Computed values

We ran r2SCAN+rVV10 with HSE06 band edges on orthorhombic PbBr2(100) deposited on calcium ferrite-type SrIn2O4(001) and found that its valence offset (film less substrate) is 0.04 eV.